First-principles data

## AlGaP2 (Pmc21, orthorhombic)
GFN1-xTB (tight binding) results
volume of the unit cell: 175.4 Å³
number of formula units Z: 2

## CsRbSb4S8 (P1)
GGA-PBE results
cell volume V: 432.8 Å³
number of formula units Z: 1

## cubic perovskite HfO3Pb
GGA-PBE results
conventional cell volume: 70.69 Å³
number of formula units Z: 1
volume per atom: 14.14 Å³

## AlP (P42/mnm, tetragonal)
GGA-PBEsol results
cell volume (8 atoms): 171.6 Å³

## Ge6NbTi2 (C222, orthorhombic)
DFT-LDA results
cell volume (Z = 2): 276.8 Å³

## Ga3N4Y (R-3m, rhombohedral)
GGA-PBE results
unit cell volume (hexagonal axes, 48 atoms): 529.2 Å³

## ClCsI2Ti (P4/mmm, tetragonal)
GGA-PBEsol results
volume of the unit cell (Z = 1): 165.0 Å³

## AuSn (P4/mmm, tetragonal)
rSCAN results
unit cell volume (2 atoms): 43.43 Å³

## AlMg4Sn (P4/mmm, tetragonal)
GGA-PBEsol results
cell volume: 148.8 Å³
number of atoms in the cell: 6

## CaHfO3 (Cmcm, orthorhombic)
r²SCAN results
conventional cell volume (20 atoms): 248.6 Å³

## BrIPb (R-3m, rhombohedral)
DFT-LDA results
conventional cell volume (hexagonal axes, Z = 6): 645.4 Å³
volume per atom: 35.86 Å³

## O6SnTi2 (C2/c, monoclinic)
r2SCAN+rVV10 results
unit cell volume (36 atoms): 397.4 Å³